First-principles data

Calculations on orthorhombic Ru$_{2}$AlP [Cmcm] with r²SCAN yield a density of states at the Fermi level of 0.26 per eV per atom.
With r²SCAN, we obtain for tetragonal Cu$_{2}$MnGaSe$_{4}$ [I$\bar{4}$] a density of states at the Fermi level of 0.38 per eV per atom.
With r²SCAN, we obtain for orthorhombic Ba$_{2}$Cu$_{3}$As$_{4}$ [Ibam] a density of states at the Fermi level of 0.29 per eV per atom.
Calculations on orthorhombic MgSn$_{2}$Sb$_{2}$ [Cmc2$_{1}$] with r2SCAN+rVV10 yield a density of states at the Fermi level of 0.21 per eV per atom.
With r²SCAN, we obtain for monoclinic SrMg$_{3}$Al [P2$_{1}$/m] a density of states at the Fermi level of 0.49 per eV per atom.
Calculations on orthorhombic La$_{5}$FeZn$_{2}$ [Pbam] with r²SCAN yield a density of states at the Fermi level of 0.79 per eV per atom.
With r²SCAN, we obtain for orthorhombic MgIr$_{3}$Al$_{2}$ [Cmmm] a density of states at the Fermi level of 0.17 per eV per atom.
Calculations on orthorhombic Y$_{2}$As [Pnma] with r2SCAN+rVV10 yield a density of states at the Fermi level of 0.56 per eV per atom.
Calculations on Mg6AlS8 [Fm-3m] with r²SCAN yield a density of states at the Fermi level of 0.54 per eV per atom.
With r²SCAN, we obtain for orthorhombic Ca$_{3}$RhGa$_{2}$ [Pnma] a density of states at the Fermi level of 0.60 per eV per atom.
With r²SCAN, we obtain for Ca2YZn6 [P6/mmm] a density of states at the Fermi level of 0.72 per eV per atom.
Calculations on tetragonal Nb$_{3}$Mo [P4/mmm] with r²SCAN yield a density of states at the Fermi level of 1.16 per eV per atom.
With r2SCAN+rVV10, we obtain for La6Bi2SbSe3 [C2/m] a density of states at the Fermi level of 0.46 per eV per atom.
With r²SCAN, we obtain for orthorhombic Zr$_{5}$AsP$_{4}$ [Immm] a density of states at the Fermi level of 0.45 per eV per atom.
With r²SCAN, we obtain for monoclinic Co$_{2}$Te$_{5}$ [C2/c] a density of states at the Fermi level of 0.36 per eV per atom.
Calculations on Ca3Ir4Si4 [I-43m] with r²SCAN yield a density of states at the Fermi level of 0.46 per eV per atom.